Calculated properties

YPt2Ge2 (yttrium platinum germanide) (P4/nmm, tetragonal) by SevenNet-l3i5 (machine-learned potential) (remark: doubtful: it relaxed to a cell whose proportions differ from the given one's by over 8%) -> cell volume 188.4 Å³, number of formula units Z 2, volume per atom 18.84 Å³
B2BeO4 (Cc, monoclinic) by DFT-r2SCAN -> unit cell volume (56 atoms) 397.0 Å³